With r²SCAN+rVV10, we obtain for rhombohedral AlMgC in R-3m a shortest Al–C bond length of 1.99 Å and a shortest Mg–C bond length of 2.50 Å.